Simulation summary

Eu(OH)2Br (space group #11)
functional: r2SCAN+rVV10
nearest neighbours (O–H): 0.97 Å
nearest neighbours (Eu–O): 2.36 Å
nearest neighbours (H–Br): 2.60 Å

ZrPd2 (space group #139)
functional: r2SCAN
nearest neighbours (Zr–Pd): 2.81 Å

RbNa2Np2O7 (space group #139)
functional: r2SCAN
nearest neighbours (Np–O): 1.96 Å
nearest neighbours (Na–O): 2.29 Å
nearest neighbours (Rb–O): 3.04 Å

PaTiCl6 (space group #12)
functional: r2SCAN+U+rVV10
nearest neighbours (Ti–Cl): 2.54 Å
nearest neighbours (Pa–Cl): 2.65 Å

MnFeRu2 (space group #123)
functional: r2SCAN
nearest neighbours (Fe–Ru): 2.58 Å
nearest neighbours (Mn–Ru): 2.58 Å

CsK2MnCl5 (space group #140)
functional: r2SCAN+U+rVV10
nearest neighbours (Mn–Cl): 2.35 Å
nearest neighbours (K–Cl): 3.08 Å
nearest neighbours (Cs–Cl): 3.57 Å

Mn2V3Sb(PO4)6 (space group #1)
functional: r2SCAN+U
nearest neighbours (P–O): 1.49 Å
nearest neighbours (V–O): 1.92 Å
nearest neighbours (Sb–O): 1.93 Å
nearest neighbours (Mn–O): 2.15 Å

Nb4InB2S (space group P-6m2)
functional: r2SCAN
nearest neighbours (Nb–B): 2.23 Å
nearest neighbours (Nb–S): 2.56 Å
nearest neighbours (Nb–In): 3.05 Å

PdSe2 (space group C2/m)
functional: r2SCAN
nearest neighbours (Se–Se): 2.38 Å
nearest neighbours (Pd–Se): 2.52 Å

Cu8GaGe2 (space group #71)
functional: r2SCAN
nearest neighbours (Cu–Ge): 2.44 Å
nearest neighbours (Cu–Ga): 2.46 Å
nearest neighbours (Cu–Cu): 2.55 Å

VRh4Pt (space group #65)
functional: r2SCAN
nearest neighbours (V–Rh): 2.62 Å
nearest neighbours (Rh–Pt): 2.64 Å
nearest neighbours (Rh–Rh): 2.67 Å

ZnCoSi2O6 (space group #15)
functional: r2SCAN+U
nearest neighbours (Si–O): 1.61 Å
nearest neighbours (Zn–O): 1.92 Å
nearest neighbours (Co–O): 2.04 Å

Sr2VO3(PO4) (space group #8)
functional: r2SCAN
nearest neighbours (P–O): 1.52 Å
nearest neighbours (V–O): 1.67 Å
nearest neighbours (Sr–O): 2.45 Å

Li2RuTeO6 (space group #34)
functional: r2SCAN
nearest neighbours (Li–O): 1.92 Å
nearest neighbours (Te–O): 1.94 Å
nearest neighbours (Ru–O): 1.99 Å

LiBa4Pa3S12 (space group #229)
functional: r2SCAN+rVV10
nearest neighbours (Pa–S): 2.55 Å
nearest neighbours (Li–S): 2.62 Å
nearest neighbours (Ba–S): 3.66 Å

CaMg9Pt2 (space group I41/amd)
functional: r2SCAN
nearest neighbours (Mg–Pt): 2.77 Å
nearest neighbours (Mg–Mg): 2.86 Å
nearest neighbours (Ca–Mg): 3.62 Å

nickel ultraphosphate (space group #2)
functional: r2SCAN+U
nearest neighbours (P–O): 1.45 Å
nearest neighbours (Ni–O): 1.98 Å

La4CoNi3 (space group #25)
functional: r2SCAN
nearest neighbours (Ni–Ni): 2.64 Å
nearest neighbours (Co–Ni): 2.73 Å
nearest neighbours (La–Ni): 2.91 Å
nearest neighbours (La–Co): 2.95 Å

KCa3SbO6 (space group R-3c)
functional: r2SCAN
nearest neighbours (Sb–O): 2.01 Å
nearest neighbours (Ca–O): 2.39 Å
nearest neighbours (K–O): 2.54 Å

Cs3(NH3)4F3 (space group #220)
functional: r2SCAN
nearest neighbours (N–H): 1.02 Å
nearest neighbours (H–F): 1.92 Å
nearest neighbours (Cs–F): 3.14 Å

AcSnRuO6 (space group #163)
functional: r2SCAN
nearest neighbours (Ru–O): 1.96 Å
nearest neighbours (Sn–O): 2.07 Å
nearest neighbours (Ac–O): 2.54 Å

In2SiSeS2 (space group #12)
functional: r2SCAN+rVV10
nearest neighbours (Si–S): 2.10 Å
nearest neighbours (Si–Se): 2.25 Å
nearest neighbours (In–S): 2.89 Å
nearest neighbours (In–Se): 3.05 Å

La6GeAs5 (space group #12)
functional: r2SCAN+rVV10
nearest neighbours (La–As): 3.07 Å
nearest neighbours (La–Ge): 3.11 Å

YCu3O4 (space group #223)
functional: r2SCAN
nearest neighbours (Cu–O): 1.98 Å
nearest neighbours (Y–O): 2.42 Å

La6Co2Al (space group #71)
functional: r2SCAN
nearest neighbours (La–Co): 2.47 Å
nearest neighbours (Co–Al): 2.69 Å
nearest neighbours (La–Al): 3.13 Å

ScMgHf (space group #129)
functional: r2SCAN
nearest neighbours (Mg–Mg): 3.12 Å
nearest neighbours (Sc–Hf): 3.14 Å

PbN2Cl2 (space group #12)
functional: r2SCAN+rVV10
nearest neighbours (N–N): 1.09 Å
nearest neighbours (Pb–Cl): 2.90 Å

Ni3OF5 (space group P1)
functional: r2SCAN+U
nearest neighbours (Ni–O): 1.90 Å
nearest neighbours (Ni–F): 1.97 Å

CuMg3Cl8 (space group #12)
functional: r2SCAN+rVV10
nearest neighbours (Cu–Cl): 2.33 Å
nearest neighbours (Mg–Cl): 2.44 Å

Cd2UOsO8 (space group #65)
functional: r2SCAN
nearest neighbours (Os–O): 1.78 Å
nearest neighbours (U–O): 1.96 Å
nearest neighbours (Cd–O): 2.23 Å

Pt2PdSn (space group #119)
functional: r2SCAN
nearest neighbours (Pt–Pd): 2.82 Å
nearest neighbours (Pt–Pt): 2.82 Å
nearest neighbours (Pt–Sn): 2.82 Å

La2Pd3PtGa4 (space group #115)
functional: r2SCAN
nearest neighbours (Pd–Ga): 2.50 Å
nearest neighbours (Pt–Ga): 2.54 Å
nearest neighbours (La–Pd): 3.34 Å